First-principles data

I₆Mg₂V (space group No. 162)
functional: HSE06
calculated 1L band gap: 4.10 eV

BiO₃Tl₃ (space group No. 11)
functional: HSE06
calculated 1L band gap: 1.99 eV

AlH₃O₃ (space group No. 14)
functional: HSE06
calculated 1L band gap: 6.17 eV

Br₃Fe (space group No. 148)
functional: HSE06
calculated 1L band gap: 2.29 eV

Ga2Te3 (space group P21/c)
functional: r2SCAN+rVV10
calculated 1L band gap: 1.29 eV
calculated minimum direct band gap of the monolayer: 1.36 eV
calculated monolayer band gap with spin-orbit coupling: 1.22 eV

Co₂NbSe₃ (space group No. 11)
functional: HSE06
calculated 1L band gap: 0.37 eV

BrIOPa (space group No. 160)
functional: r2SCAN+rVV10
calculated 1L band gap: 0.00 eV
calculated energy gap in the semiconducting spin channel of a single layer: 2.00 eV

AcH₂I (space group No. 164)
functional: HSE06
calculated 1L band gap: 3.65 eV

SiTe (space group C2)
functional: r2SCAN+rVV10
calculated 1L band gap: 0.81 eV
calculated minimum direct band gap of the monolayer: 0.98 eV
calculated monolayer band gap with spin-orbit coupling: 0.74 eV

FHNaO₄PSn (space group No. 62)
functional: HSE06
calculated 1L band gap: 4.90 eV

AlFO (space group No. 59)
functional: HSE06
calculated 1L band gap: 7.70 eV

NiS₂ (space group No. 166)
functional: HSE06
calculated 1L band gap: 1.03 eV

ZnAs2F8 (space group C2/c)
functional: r2SCAN+rVV10
calculated 1L band gap: 5.57 eV

F₆HfSn (space group No. 13)
functional: HSE06
calculated 1L band gap: 6.10 eV

Bi2Sn2Te2S3 (space group P-3m1)
functional: HSE06
calculated 1L band gap: 0.76 eV

Na₂Se·5H₂O (space group No. 63)
functional: HSE06
calculated 1L band gap: 2.96 eV

InSiTe₃ (space group No. 162)
functional: HSE06
calculated 1L band gap: 1.47 eV

LuOI (space group P4/nmm)
functional: HSE06
calculated 1L band gap: 4.24 eV